{"formula": "CaO6Pt3", "sg": "Cmmm", "case": "V_Pt center, site 2b at 0.5 0 0, in the growth that favours it most", "xc": "r2SCAN with HSE06 band edges", "remark": "further charges may be stable", "E_f(q = -2, E_F = E_VBM) [eV]": 2.96}
{"formula": "ordered Mg0.75Zn0.25O", "sg": "Cmmm", "case": "Cl_O center, site 4h at 0.25 0 0.5, in the growth that favours it most", "xc": "r2SCAN with HSE06 band edges", "E_f(q = +1, E_F = E_VBM) [eV]": -0.24, "E_f(q = 0, E_F = E_VBM) [eV]": 5.02}
{"formula": "GaLiO8W2", "sg": "P2/c", "case": "Si_Ga center, in the growth that favours it most", "xc": "r2SCAN with HSE06 band edges", "remark": "further charges may be stable", "E_f(q = +1, E_F = E_VBM) [eV]": -1.95, "E_f(q = 0, E_F = E_VBM) [eV]": 1.81}
{"formula": "MoSeS", "sg": "P-6m2", "case": "Se on S's site, in the growth that favours it most", "xc": "r2SCAN+rVV10 with HSE06 band edges", "E_f(q = 0, E_F = E_VBM) [eV]": -0.07, "E_f(q = -1, E_F = E_VBM) [eV]": 1.47}
{"formula": "SeTe2Zn3", "sg": "Cc", "case": "F_Se center, in the growth that favours it most", "xc": "r2SCAN+rVV10 with HSE06 band edges", "E_f(q = +1, E_F = E_VBM) [eV]": 0.64, "E_f(q = 0, E_F = E_VBM) [eV]": 2.38, "E_f(q = -1, E_F = E_VBM) [eV]": 3.35}
{"formula": "CsF2H4N", "sg": "Pnma", "case": "Cs_i center, in equilibrium with the phases into which the crystal would decompose", "xc": "r2SCAN with HSE06 band edges", "E_f(q = +1, E_F = E_VBM) [eV]": -2.85, "E_f(q = 0, E_F = E_VBM) [eV]": 4.75}
{"formula": "BiIn3Te6", "sg": "P2_1/m", "case": "F_Te center, site 2e at 0.21 0.25 0.57, in the growth that favours it most", "xc": "r2SCAN+rVV10 with HSE06 band edges", "remark": "further charges may be stable", "E_f(q = +1, E_F = E_VBM) [eV]": 0.76, "E_f(q = -1, E_F = E_VBM) [eV]": 1.21}
{"formula": "C16H10Cl4O6Zn", "sg": "P-1", "case": "H vacancy, site 2i at 0.5 0.63 0.51, in equilibrium with the phases into which the crystal would decompose", "xc": "r2SCAN+rVV10 with HSE06 band edges", "remark": "further charges may be stable", "E_f(q = 0, E_F = E_VBM) [eV]": 1.19, "E_f(q = -1, E_F = E_VBM) [eV]": 3.32}
{"formula": "Bi2MgSe4", "sg": "R-3m", "case": "N_Se center, site 6c at 0 0 0.13, in the growth that favours it most", "xc": "r2SCAN+rVV10 with HSE06 band edges", "E_f(q = 0, E_F = E_VBM) [eV]": 3.19, "E_f(q = -1, E_F = E_VBM) [eV]": 3.19}
{"formula": "Ag2BeSe4Sn", "sg": "I-42m", "case": "N_Se center, in the growth that favours it most", "xc": "r2SCAN+rVV10 with HSE06 band edges", "E_f(q = 0, E_F = E_VBM) [eV]": 3.11, "E_f(q = -1, E_F = E_VBM) [eV]": 3.16}
{"formula": "SrSi7N10", "sg": "Pc", "case": "N vacancy, site 2a at 0.63 0.13 0.3, in the growth that favours it most", "xc": "r2SCAN with HSE06 band edges", "remark": "further charges may be stable", "E_f(q = -3, E_F = E_VBM) [eV]": 15.50}
{"formula": "CaGeO3 wollastonite", "sg": "P-1", "case": "Cl_O center, site 2i at 0.23 0.64 0.54, in the growth that favours it most", "xc": "r2SCAN with HSE06 band edges", "E_f(q = +1, E_F = E_VBM) [eV]": -1.71, "E_f(q = 0, E_F = E_VBM) [eV]": 2.08, "E_f(q = -1, E_F = E_VBM) [eV]": 5.55}
{"formula": "LaZn3As3", "sg": "Pnma", "case": "O on As's site, site 4c at 0.41 0.25 0.38, in the growth that favours it most", "xc": "r2SCAN with HSE06 band edges", "E_f(q = +1, E_F = E_VBM) [eV]": 1.56, "E_f(q = 0, E_F = E_VBM) [eV]": 2.00, "E_f(q = -1, E_F = E_VBM) [eV]": 2.50}
{"formula": "Ca3InP3", "sg": "Pnma", "case": "O_P center, site 4c at 0.1 0.25 0.89, in the growth that favours it most", "xc": "r2SCAN with HSE06 band edges", "remark": "further charges may be stable", "E_f(q = +1, E_F = E_VBM) [eV]": 1.06, "E_f(q = 0, E_F = E_VBM) [eV]": 1.81, "E_f(q = -1, E_F = E_VBM) [eV]": 2.39}
{"formula": "Hf2N2O", "sg": "I4/mmm", "case": "V_Hf center, in the growth that favours it most", "xc": "r2SCAN with HSE06 band edges", "remark": "further charges may be stable", "E_f(q = +4, E_F = E_VBM) [eV]": 7.34, "E_f(q = +3, E_F = E_VBM) [eV]": 8.10, "E_f(q = +2, E_F = E_VBM) [eV]": 8.00, "E_f(q = +1, E_F = E_VBM) [eV]": 9.34, "E_f(q = 0, E_F = E_VBM) [eV]": 10.80, "E_f(q = -1, E_F = E_VBM) [eV]": 12.54}
{"formula": "In2S4Sr", "sg": "Fddd", "case": "Sn_In center, site 32h at 0.12 0.25 0.49, in the growth that favours it most", "xc": "r2SCAN+rVV10 with HSE06 band edges", "E_f(q = +1, E_F = E_VBM) [eV]": -1.50, "E_f(q = 0, E_F = E_VBM) [eV]": 0.91, "E_f(q = -1, E_F = E_VBM) [eV]": 3.39}
{"formula": "Ag7TaS6", "sg": "Pc", "case": "W on Ta's site, in the growth that favours it most", "xc": "r2SCAN with HSE06 band edges", "remark": "further charges may be stable", "E_f(q = +1, E_F = E_VBM) [eV]": -0.10, "E_f(q = 0, E_F = E_VBM) [eV]": 1.15, "E_f(q = -1, E_F = E_VBM) [eV]": 3.00}
{"formula": "AgAuIn2O4", "sg": "P-6m2", "case": "Ag_Au center, in equilibrium with the phases into which the crystal would decompose", "xc": "r2SCAN with HSE06 band edges", "remark": "Its formation energy is below zero at every Fermi level, so either the crystal takes up this defect in bulk, or a competing phase that would limit it isn't listed", "E_f(q = +1, E_F = E_VBM) [eV]": 0.12, "E_f(q = 0, E_F = E_VBM) [eV]": -0.31}
{"formula": "C3N6Sc2", "sg": "R-3c", "case": "Zr_Sc center, in equilibrium with the phases into which the crystal would decompose", "xc": "r2SCAN with HSE06 band edges", "remark": "further charges may be stable", "E_f(q = +1, E_F = E_VBM) [eV]": -1.85, "E_f(q = 0, E_F = E_VBM) [eV]": 1.89, "E_f(q = -1, E_F = E_VBM) [eV]": 5.46, "E_f(q = -2, E_F = E_VBM) [eV]": 9.73}
{"formula": "InO4Sb", "sg": "P2_1/c", "case": "Ni_In center, in the growth that favours it most", "xc": "r2SCAN with HSE06 band edges", "E_f(q = +1, E_F = E_VBM) [eV]": 0.28, "E_f(q = 0, E_F = E_VBM) [eV]": 1.25, "E_f(q = -1, E_F = E_VBM) [eV]": 3.05}
{"formula": "Cd2HgS3", "sg": "Cmc2_1", "case": "Hg_Cd center, in the growth that favours it most", "xc": "r2SCAN+rVV10 with HSE06 band edges", "E_f(q = +2, E_F = E_VBM) [eV]": 0.38, "E_f(q = 0, E_F = E_VBM) [eV]": 0.10}
{"formula": "O12Sc6Te", "sg": "R-3", "case": "C_O center, site 18f at 0.03 0.19 0.88, in the growth that favours it most", "xc": "r2SCAN with HSE06 band edges", "E_f(q = +4, E_F = E_VBM) [eV]": -3.37, "E_f(q = +1, E_F = E_VBM) [eV]": 3.38, "E_f(q = -1, E_F = E_VBM) [eV]": 9.84, "E_f(q = -2, E_F = E_VBM) [eV]": 13.39}
{"formula": "inverse spinel Mg2O4Sn", "sg": "Imma", "case": "H_i center, in the growth that favours it most", "xc": "r2SCAN with HSE06 band edges", "remark": "further charges may be stable", "E_f(q = +1, E_F = E_VBM) [eV]": -1.96, "E_f(q = -1, E_F = E_VBM) [eV]": 7.16}
{"formula": "CuMgP", "sg": "Pnma", "case": "Mg_Cu center, in the growth that favours it most", "xc": "r2SCAN with HSE06 band edges", "remark": "further charges may be stable", "E_f(q = +1, E_F = E_VBM) [eV]": 0.88, "E_f(q = 0, E_F = E_VBM) [eV]": 1.36}
{"formula": "PdB2O4", "sg": "I-42d", "case": "Be on B's site, site 8d at 1.0 0.25 0.12, in the growth that favours it most", "xc": "r2SCAN with HSE06 band edges", "remark": "further charges may be stable", "E_f(q = 0, E_F = E_VBM) [eV]": 1.58, "E_f(q = -1, E_F = E_VBM) [eV]": 2.42}
{"formula": "CuGaSeTe", "sg": "Cc", "case": "Se_Te center, in the growth that favours it most", "xc": "r2SCAN+rVV10 with HSE06 band edges", "E_f(q = 0, E_F = E_VBM) [eV]": 0.07, "E_f(q = -2, E_F = E_VBM) [eV]": 3.60}
{"formula": "α-O5TiY2", "case": "Zr_Y center, site 4c at 0.14 0.25 0.56, in the growth that favours it most", "xc": "r2SCAN with HSE06 band edges", "remark": "further charges may be stable", "E_f(q = +1, E_F = E_VBM) [eV]": -3.66, "E_f(q = 0, E_F = E_VBM) [eV]": 0.58}
{"formula": "monoclinic HfO2", "case": "S_O center, site 4e at 0.43 0.17 0.66, in the growth that favours it most", "xc": "r2SCAN with HSE06 band edges", "remark": "further charges may be stable", "E_f(q = -2, E_F = E_VBM) [eV]": 13.16}
{"formula": "O9S2TlV", "sg": "P2_12_12_1", "case": "Vac_O center, site 4a at 0.05 0.59 0.36, in the growth that favours it most", "xc": "r2SCAN with HSE06 band edges", "remark": "further charges may be stable", "E_f(q = +2, E_F = E_VBM) [eV]": -2.20, "E_f(q = +1, E_F = E_VBM) [eV]": -0.56, "E_f(q = 0, E_F = E_VBM) [eV]": 1.81}
{"formula": "2H-CuAlO2", "sg": "P63/mmc", "case": "interstitial H, in the growth that favours it most", "xc": "r2SCAN with HSE06 band edges", "E_f(q = 0, E_F = E_VBM) [eV]": 1.83, "E_f(q = -1, E_F = E_VBM) [eV]": 4.30}
{"formula": "BiSb3Te6", "sg": "R-3m", "case": "N_Te center, site 18h at 0.16 0.84 0.12, in the growth that favours it most", "xc": "r2SCAN+rVV10 with HSE06 band edges", "E_f(q = 0, E_F = E_VBM) [eV]": 3.08, "E_f(q = -1, E_F = E_VBM) [eV]": 3.08}
{"formula": "ordered ZnTe0.125Se0.875", "sg": "F-43m", "case": "N_Te center, in the growth that favours it most", "xc": "r2SCAN with HSE06 band edges", "E_f(q = +1, E_F = E_VBM) [eV]": 2.94, "E_f(q = 0, E_F = E_VBM) [eV]": 2.25, "E_f(q = -1, E_F = E_VBM) [eV]": 2.35}